When Ag1 Pd2 Te1 (space group Fm-3m) is calculated with r2SCAN+rVV10, the K0 is 132 GPa.

We ran DFT-PBEsol on Al2 B1 Ga1 N4 (space group I-42m) (biaxially strained by -0.8% in the (100) plane) and found that its K0 is 238 GPa.

When hexagonal close-packed Os is calculated with DFT-PBEsol, the K0 is 444 GPa. In experiments on it, the bulk modulus is 395 GPa (hcp).

We ran MACE-MPA-0 (machine-learned potential) on C1 Nb1 S1 V1 (space group R3m) and found that its K0 is 135 GPa.

When CdP2O6 (space group P-31m) is calculated with DFT-PBEsol, the K0 is 180 GPa.

When F1 Si1 (space group R-3m) is calculated with r2SCAN+rVV10, the K0 is 25 GPa.

We ran GFN1-xTB (tight binding) on Ge2 Si7 Sn7 (space group P3m1) and found that its K0 is 54 GPa.

We ran PET-OMAD-S (machine-learned potential) on ilmenite-type MgSiO3 (pressure: 9 GPa) and found that its K0 is 238 GPa. Measurements on MgSiO3 (ilmenite structure, R-3) at ambient pressure find a bulk modulus of 212 GPa (298 K, adiabatic).

We ran DFT-PBEsol on zinc-blende ZnSe (biaxially strained by -2% in the (001) plane) and found that its K0 is 71 GPa. Experiment gives unstrained ZnSe (cubic ZnS type, F-43m) a bulk modulus of 60 GPa (mean cation polyhedral modulus, equals crystal's by symmetry).

We ran DFT-PBEsol on LaNi2Si2 (space group I4/mmm) and found that its K0 is 132 GPa.

We ran DFT-r2SCAN on C2 Ce1 Ni1 (space group Cc) (treated as non-magnetic) and found that its K0 is 162 GPa.

We ran DFT-PBEsol on Al1 Rh3 Y1 (space group Pm-3m) and found that its K0 is 135 GPa.